First-principles data

| Formula | Space group | Case | Theory | Result | experiment |
|---|---|---|---|---|---|
| germania (GeO2) | #9 | - | r²SCAN | mass density 3.580 g/cm³; average nearest-neighbor distance ⟨dNN⟩ 1.740 angstrom; unit-cell parameter a 5.126 angstrom; unit-cell parameter b 8.880 angstrom; lattice parameter c 8.534 angstrom; cell angle beta (conventional cell) 91.80 ° | GeO2 (tetragonal, P42/mnm): density = 6.24 g/cm³ |
| BeCrTe2Ti4 | #140 | - | r²SCAN | bulk modulus K 108 GPa | - |
| hcp magnesium metal | - | - | PBE+D3 | ρλ along the c-axis 9.199 10⁻¹⁶ Ω m² | - |
| LaSBr | P21/c | - | HSE | theoretical direct band gap 3.75 eV | - |
| Al2GaN4Sc | #111 | under biaxial strain of +3.6% in the (001) plane | GGA-PBEsol | unit-cell parameter a 4.673 angstrom; lattice parameter c 4.337 angstrom; mass density 3.940 g/cm³; average nearest-neighbor distance ⟨dNN⟩ 1.955 angstrom; minimum first-shell distance around Al 1.932 angstrom; maximum distance from Al to its first-shell neighbors 1.932 angstrom | - |
| Hf2S7Sn2Te | #8 | - | r²SCAN | unit-cell parameter a 12.86 angstrom; unit-cell parameter b 7.474 angstrom; lattice parameter c 7.399 angstrom; mass density 5.300 g/cm³; average nearest-neighbor distance ⟨dNN⟩ 2.562 angstrom; cell angle beta (conventional cell) 123.5 ° | - |
| MnTe2Zr6 | #189 | - | r²SCAN+rVV10 | E_form -0.6 eV/atom | - |
| potassium bismuthate (KBiO3) | #148 | - | GGA-PBE | mass density 5.49 g/cm³; decomposition energy (negative if stable) -59 meV/atom; cohesive energy (E_coh) 3.72 eV/atom | - |